First-principles data

Formula; Space group; Theory; Result
In3 O2 Sr7; Cmmm, orthorhombic; DFT (r2SCAN); "unit cell volume 685.2 Å³; number of atoms in the cell 24"
Ga1 Ge1 O3; P-31m, trigonal; DFT (r2SCAN); "unit cell volume 126.0 Å³; number of atoms in the cell 10; volume per atom 12.60 Å³"
Bi2 Br1 I1 Zn4; I-4, tetragonal; DFT-PBEsol; "conventional cell volume 486.5 Å³; number of formula units Z 2"
As3 Ga4 Sb1; P-4m2, tetragonal; DFT (r2SCAN); "volume of the unit cell 193.6 Å³; number of formula units Z 1"
La2MnTiO6; P21/c; r2SCAN+U; "unit cell volume 255.8 Å³; number of atoms in the cell 20; volume per atom 12.79 Å³"
Cd3 Se2 Te1; I-4m2, tetragonal; DFT (LDA); "cell volume V 353.4 Å³; number of formula units Z 2"
SrEuAg4Sn4; P4mm; DFT (r2SCAN); volume of the conventional unit cell (Z = 1) 251.1 Å³
Mo1 Si3 W2; P4/nmm, tetragonal; DFT (r2SCAN); cell volume (Z = 2) 167.5 Å³
Cs1 Mn1 Se3 Sm1; Cmcm, orthorhombic; r2SCAN+rVV10; "unit cell volume (24 atoms) 744.7 Å³; volume per atom 31.03 Å³"
Hf1 Si1 V2; Fm-3m, cubic; MACE-MPA-0 (machine-learned potential); "volume of the unit cell 238.4 Å³; number of formula units Z 4; volume per atom 14.90 Å³"
chalcopyrite lithium gallium telluride; -; DFT-PBEsol; "cell volume 469.7 Å³; number of formula units Z 4; volume per atom 29.36 Å³"
Ga1 In1 P1 Sb1; Ima2, orthorhombic; PET-OMAD-S (machine-learned potential); "unit cell volume 857.9 Å³; number of formula units Z 8; volume per atom 26.81 Å³"